AsIn$_{3}$PSb (Cmc2$_{1}$) / RPBE+D3 (remark: doubtful: it includes the strain energy of another functional's geometry) / ΔH$_{mix}$ relative to In$_{3}$AsSb$_{2}$ (Cmc21) and In$_{3}$AsP$_{2}$ (Cmc21) 26.27 meV atom⁻¹